{"formula": "RhTe2–1L MoS2 interface", "xc": "r2SCAN+rVV10", "Wad (unrelaxed) [J/m²]": 0.335, "out-of-plane spacing between the 2D layer and the electrode [angstrom]": 3.316, "contact work function [eV]": 5.159, "VL shift on addition of the two-dimensional layer [eV]": -0.142}
{"formula": "VAlC2", "sg": "#156", "xc": "PET-OMat-S (machine-learned potential)", "lowest zone-center optical phonon frequency (negative if imaginary) [cm-1]": 226.1}
{"formula": "Pd2Tl", "sg": "#62", "xc": "r²SCAN", "maximum ρλ over the transport axes [×10⁻¹⁶ Ω m²]": 31.1}
{"formula": "La3Gd5O12", "sg": "I212121", "case": "(111) surface, ending in 3 O over 6 O, from the bulk band edges", "xc": "r²SCAN", "surface electron affinity [eV]": 1.44}